First-principles data

| formula | symmetry | theory | result |
|---|---|---|---|
| LuFeC$_{2}$ | P4/nmm, tetragonal | r2SCAN+rVV10 | volume of the unit cell 87.41 Å³; number of atoms in the cell 8 |
| Ta$_{4}$CoRh$_{5}$ | P$\bar{1}$, triclinic | r2SCAN | unit cell volume 150.1 Å³; number of atoms in the cell 10 |
| SrAg$_{2}$Sn$_{2}$ | Pmmn, orthorhombic | LDA | unit-cell volume (Z = 2) 239.0 Å³ |
| Cs$_{2}$TlRuF$_{6}$ | Fm$\bar{3}$m, cubic | r2SCAN | volume of the conventional unit cell 799.2 Å³; number of formula units Z 4; volume per atom 19.98 Å³ |
| Eu$_{4}$PtPd | C2/m, monoclinic | HISS | cell volume 462.4 Å³; number of formula units Z 2 |
| tetragonal strontium titanate | - | PBE | cell volume V (20 atoms) 243.9 Å³; volume per atom 12.20 Å³ |
| Sr2Mg2P2Te | R-3m | r2SCAN+rVV10 | unit cell volume (hexagonal axes, 21 atoms) 561.3 Å³ |
| H$_{6}$Cd$_{2}$SeSBr$_{6}$ | P1, triclinic | MACE-MPA-0+D3(BJ) (machine-learned potential) | unit-cell volume (Z = 1) 382.9 Å³; volume per atom 23.93 Å³ |
| BaAsBS$_{4}$ | C2/m, monoclinic | SevenNet-0 (machine-learned potential) | volume of the unit cell (28 atoms) 731.9 Å³; volume per atom 26.14 Å³ |
| LaPdZn | Pnma | HSEsol | cell volume V (Z = 4) 253.0 Å³ |
| RhAsO$_{4}$ | Cmmm, orthorhombic | PBEsol | cell volume 119.5 Å³; number of atoms in the cell 12 |
| CoIrPdNi$_{5}$Si$_{8}$ | Pm, monoclinic | r2SCAN | unit-cell volume (Z = 1) 200.8 Å³; volume per atom 12.55 Å³ |
| Nb$_{4}$Mo$_{3}$Pt | Pmmm, orthorhombic | PBEsol | conventional cell volume 130.6 Å³; number of formula units Z 1 |
| PrNiO3 | R-3c | PET-OMat-S (machine-learned potential) | cell volume (hexagonal axes) 345.9 Å³; number of atoms in the cell 30; volume per atom 11.53 Å³ |
| Y6ScGaN8 | C2/m | LDA | unit cell volume 416.8 Å³; number of atoms in the cell 32 |
| Zr$_{4}$CrN$_{5}$ | R$\bar{3}$m, rhombohedral | MACE-MPA-0 (machine-learned potential) | volume of the unit cell (hexagonal axes, Z = 3) 344.3 Å³; volume per atom 11.48 Å³ |
| BaMg$_{2}$Sb$_{2}$ | P$\bar{3}$m1, trigonal | HSEsol | cell volume (Z = 1) 157.9 Å³ |
| IrAgAuZn$_{6}$ | Cm, monoclinic | SevenNet-l3i5 (machine-learned potential) | unit cell volume 272.9 Å³; number of atoms in the cell 18 |
| In$_{7}$GaSe$_{8}$ | Cm, monoclinic | MACE-MPA-0+D3(BJ) (machine-learned potential) | cell volume 941.4 Å³; number of formula units Z 2 |
| BeZn$_{2}$Te$_{3}$ | P3m1, trigonal | r2SCAN | unit cell volume 159.6 Å³; number of formula units Z 1 |
| Nb$_{6}$Fe$_{7}$ μ phase | - | HSE06 | volume of the unit cell (hexagonal axes, 39 atoms) 586.5 Å³ |
| In$_{5}$AlP$_{6}$ | Pm, monoclinic | r2SCAN | volume of the unit cell (12 atoms) 297.0 Å³; volume per atom 24.75 Å³ |
| YbBi$_{2}$O$_{4}$I | P4/mmm, tetragonal | optPBE-vdW | unit cell volume 154.3 Å³; number of formula units Z 1 |
| La$_{2}$Ni$_{8}$GaCu | P$\bar{6}$m2, hexagonal | r2SCAN | volume of the unit cell (Z = 1) 173.3 Å³ |
| Hf$_{3}$ZrC$_{4}$ | Pm$\bar{3}$m, cubic | r2SCAN | unit-cell volume 101.1 Å³; number of formula units Z 1 |
| BaSrCa$_{14}$ | Amm2, orthorhombic | r2SCAN | cell volume V 1449 Å³; number of atoms in the cell 32 |
| HfTiCN | R3m, rhombohedral | r2SCAN | volume of the unit cell (hexagonal axes) 131.7 Å³; number of atoms in the cell 12 |
| Ag$_{2}$Pt | P$\bar{3}$m1, trigonal | EAM (force field) | cell volume 47.53 Å³; number of formula units Z 1; volume per atom 15.84 Å³ |
| Zr$_{5}$Pb$_{3}$ | P6$_{3}$/mcm, hexagonal | vdW-DF3-opt2 | cell volume 372.8 Å³; number of formula units Z 2; volume per atom 23.30 Å³ |
| RuCo2PtSi8 | P4/mmm | LDA | conventional cell volume 164.3 Å³; number of formula units Z 1; volume per atom 13.69 Å³ |
| trinickel aluminide | Fm$\bar{3}$m, cubic | PET-OMat-S (machine-learned potential) | volume of the unit cell (Z = 4) 180.8 Å³; volume per atom 11.30 Å³ |
| Ba2FeO4 | I4/mmm | r2SCAN | unit cell volume 208.7 Å³; number of formula units Z 2; volume per atom 14.91 Å³ |